Ni2Pt5Si (space group Pbam) by DFT-r2SCAN -> sizes of spin moments (with spin-orbit coupling, Ni) 0.95 μB
tetragonal NiAu₃ (space group No. 139) by DFT-r2SCAN -> sizes of spin moments (with spin-orbit coupling, Ni) 0.42 μB
Ni2CrSnO6 (space group R3) by r²SCAN+U -> sizes of spin moments (with spin-orbit coupling, Ni) 1.53 μB, sizes of spin moments (with spin-orbit coupling, Cr) 2.29 μB, net spin moment (with spin-orbit coupling) 6.00 μB per formula unit
monoclinic RbAcCuO₃ (space group No. 12) by DFT-r2SCAN -> sizes of spin moments (with spin-orbit coupling, Cu) 0.44 μB
monoclinic Am(HF)(BF₄)₂F (space group No. 11) by DFT-r2SCAN -> sizes of spin moments (with spin-orbit coupling, Am) 5.18 μB, net spin moment (with spin-orbit coupling) 5.82 μB per formula unit
CsKReS4 (space group P21/m) by r²SCAN+rVV10 -> sizes of spin moments (with spin-orbit coupling, Re) 0.43 μB, net spin moment (with spin-orbit coupling) 0.97 μB per formula unit
trigonal InCrSnF₆ (space group No. 156) by r²SCAN+U+rVV10 -> sizes of spin moments (with spin-orbit coupling, Cr) 2.39 μB, net spin moment (with spin-orbit coupling) 3.00 μB per formula unit
monoclinic CuTiTeO₆ (space group No. 15) by DFT-r2SCAN -> sizes of spin moments (with spin-orbit coupling, Cu) 0.71 μB
ScHfZr4Si4 (space group P4/m) by DFT-r2SCAN -> sizes of spin moments (with spin-orbit coupling, Sc) 0.22 μB, net spin moment (with spin-orbit coupling) 1.23 μB per formula unit